Computed values

formula  space group  method  result
SnSi3  Fmm2, orthorhombic  r2SCAN meta-GGA  cell volume 395.6 Å³; number of atoms in the cell 16
HfZrAs2Te2  Imm2, orthorhombic  r2SCAN meta-GGA  conventional cell volume 285.6 Å³; number of formula units Z 2
NaScW2O8  I-4, tetragonal  HSE06 hybrid DFT  volume of the unit cell (Z = 2) 280.9 Å³
Heusler Fe2CrAl  -  r2SCAN meta-GGA  volume of the conventional unit cell 192.3 Å³; number of formula units Z 4